Ni9Ti2Zr [No. 166] by DFT-r2SCAN → ω_p 1.99 eV, square root of the mean-square Fermi velocity 2.73 ×10⁵ m/s, electrical resistivity times electron MFP 47.3 ×10⁻¹⁶ Ω m², plasma frequency along the direction where it is lowest 1.89 eV, largest intraband plasma frequency 2.17 eV, electrical resistivity times electron mean free path (ρ·λ) for transport along the best axis 31.9 ×10⁻¹⁶ Ω m²